With r²SCAN+rVV10, we obtain for the Fe2B(101)/La2O2Se(01-11) interface a shortest distance across of 1.91 Å and an interface dipole of 1.12 eV.

Calculations on the Nb3Si2(110)/GaAs(110) interface with r²SCAN+rVV10 yield a shortest distance across of 2.34 Å and an interface dipole of 0.01 eV.

Calculations on the NbB(010)/Nb5Si3(100) interface with r²SCAN+rVV10 yield a shortest distance across of 2.53 Å.

Calculations on the WC(10-10)/MgMoO4(110) interface with r²SCAN+rVV10 yield a shortest distance across of 2.67 Å and an interface dipole of 0.0788 eV.

Calculations on the PdHg(111)/ZnAl2Te4(100) interface with r²SCAN+rVV10 yield a shortest distance across of 2.44 Å and an interface dipole of -0.674 eV.

Calculations on the Mo3B2(100)/MgSe2(110) interface with r²SCAN+rVV10 yield a shortest distance across of 2.13 Å and an interface dipole of -0.126 eV.

Calculations on the MgAl2O4(100)/ZnCr2O4(100) interface with r²SCAN+rVV10 yield a shortest distance across of 1.90 Å.

With r²SCAN+rVV10, we obtain for the PtSn(10-10)/4H SiC(11-20) interface a shortest distance across of 2.14 Å and an interface dipole of -0.583 eV.

Calculations on the Ti(10-10)/monoclinic ZrO2(110) interface with r²SCAN+rVV10 yield a shortest distance across of 2.06 Å and an interface dipole of 0.882 eV.

With r²SCAN+rVV10, we obtain for the Y4C5(010)/InGaSb2(100) [zincblende (110)] interface a shortest distance across of 2.00 Å and an interface dipole of -1.05 eV.

Calculations on the ThRh3(100)/BaSrTi2O6(110) [perovskite (100)] interface with r²SCAN+rVV10 yield a shortest distance across of 2.55 Å and an interface dipole of -0.86 eV.

Calculations on the Re(0001)/RuIn3(101) interface with r²SCAN+rVV10 yield a shortest distance across of 2.58 Å and an interface dipole of 1.05 eV.